Simulation summary

- Ta2FeCoNi4 (Cmmm): DFT (PBEsol) formation energy referenced to the I4/mmm phases of TaCoNi2 and TaFeNi2 5.493 meV/atom, ν_H 0.309, longitudinal sound velocity v_l (polycrystalline) 5.542 km s⁻¹, transverse wave speed c_T in a polycrystalline solid 2.915 km s⁻¹, elastic Debye temperature θ_D 425.0 K